Simulation summary

Zn2Au8ScHf (space group P-1); HSE06; cell volume V: 210.6 Å³; number of formula units Z: 1; volume per atom: 17.55 Å³
GaAlFe4B4 (space group C2/m); GGA-PBEsol (remark: doubtful: it relaxed to a cell whose proportions differ from the given one's by over 8%); unit cell volume: 178.3 Å³; number of formula units Z: 2; volume per atom: 8.915 Å³
TiZr2C (space group P-6m2); HISS; unit cell volume: 136.5 Å³; number of atoms in the cell: 8
Tl2CaGeSe4 (space group I-42m); BEEF-vdW; unit cell volume (Z = 2): 484.6 Å³
Zn5Co7BC2 (space group Pmma); GGA-PBE; unit cell volume: 312.6 Å³; number of formula units Z: 2; volume per atom: 10.42 Å³
CaPbSe2 (space group P4/mmm); r²SCAN; cell volume (4 atoms): 111.9 Å³
rhombohedral SnCdO3; r²SCAN; conventional cell volume (hexagonal axes, Z = 6): 393.3 Å³
TiNbCo2Cu2 (space group P-3m1); MACE-MPA-0 (machine-learned potential); unit cell volume: 79.00 Å³; number of formula units Z: 1
CaF2 (space group P42/mnm); PBE+D4; volume of the unit cell: 98.77 Å³; number of atoms in the cell: 6
Lu2SbTe (space group P4/mmm); PET-OMAD-S (machine-learned potential); unit cell volume (4 atoms): 110.2 Å³
CuInSn (space group P21/m); GGA-PBEsol; unit-cell volume: 127.1 Å³; number of atoms in the cell: 6
Ti2Al (space group P-62m); EAM (force field); cell volume V (6 atoms): 106.1 Å³
L12 Ni3Mn; MEAM (force field); unit cell volume: 45.16 Å³; number of formula units Z: 1
NpB2Si (space group R-3m); GGA-PBEsol; unit cell volume (hexagonal axes): 524.4 Å³; number of formula units Z: 9
MoTiN2 (space group R-3m); r²SCAN; unit cell volume (hexagonal axes): 117.5 Å³; number of atoms in the cell: 12
MgHf2Sn (space group P4/mmm); GGA-PBEsol; unit-cell volume: 82.52 Å³; number of formula units Z: 1; volume per atom: 20.63 Å³
ZrCs2O3 (space group Cmcm); r²SCAN; unit cell volume: 522.5 Å³; number of formula units Z: 4; volume per atom: 21.77 Å³
LiBe2(BO3)F2 (space group P21); r²SCAN; unit cell volume: 182.7 Å³; number of formula units Z: 2
CoMn2Ge2 (space group Amm2); r²SCAN; volume of the conventional unit cell (30 atoms): 432.0 Å³
CuPd2Ge (space group Fm-3m); BEEF-vdW; conventional cell volume (Z = 4): 234.7 Å³
WNbSi4 (space group P4/mmm); GGA-PBE; conventional cell volume: 85.22 Å³; number of formula units Z: 1
VCrRh10 (space group Cm); SevenNet-0 (machine-learned potential); cell volume V: 336.5 Å³; number of formula units Z: 2
GaInSc2O6 (space group P-6m2); MACE-MPA-0+D3(BJ) (machine-learned potential); volume of the conventional unit cell (10 atoms): 121.9 Å³
Zn6PdCa (space group P4/mmm); r²SCAN+rVV10+SOC; conventional cell volume (8 atoms): 141.9 Å³; volume per atom: 17.74 Å³